First-principles data

## Ra2InZrO6 (Fm-3m, cubic)
HSE06 hybrid DFT results
calculated E_g: 0.00 eV

## KTl2CrBr6 (R-3, rhombohedral)
HSE06 hybrid DFT results
calculated E_g: 2.62 eV

## Pb3Ge5Se2Te6 (Cm, monoclinic)
DFT (PBEsol) results
calculated E_g: 0.28 eV

## Dy3NiGaSe7 (P63, hexagonal)
HSE06 hybrid DFT results
remark: 4f levels left out
calculated E_g: 2.22 eV

## ordered Sr0.2Ca0.8S (C2/m, monoclinic)
HSE06 hybrid DFT results
calculated E_g: 3.41 eV

## KSrBiMoO6 (Pna21, orthorhombic)
HSEsol results
calculated E_g: 3.85 eV

## ZnAsS3 (C2/m, monoclinic)
r2SCAN+rVV10+SOC results
calculated E_g: 1.87 eV

## BaRh2Zn (R-3m, rhombohedral), (11-20) face, 11.1 Å film
HSE06 hybrid DFT results
calculated E_g: 0.00 eV

## Na3GaCr2O6 (C2/m, monoclinic)
r2SCAN+U results
calculated E_g: 3.78 eV

## L10 PdCd
r2SCAN meta-GGA results
calculated E_g: 0.00 eV

## Ni3GeSi2, (001) film, about 8 Å thick ({101} on the underlying tetragonal axes)
HSE06 hybrid DFT results
calculated E_g: 0.00 eV

## Cu2SnBr6 (R-3, rhombohedral)
HISS results
calculated E_g: 2.12 eV

## In5SnO6(OH)6 (P1, triclinic)
r2SCAN meta-GGA results
calculated E_g: 0.00 eV

## NaCd2InSe3S (Cm)
r2SCANh results
calculated E_g: 2.07 eV

## V5Cr4 (I4/mmm, tetragonal), (110) face, 18.4 Å film
HSE06 hybrid DFT results
calculated E_g: 0.00 eV

## BaZnIn2Ge (Imm2, orthorhombic)
HSE12s results
calculated E_g: 0.00 eV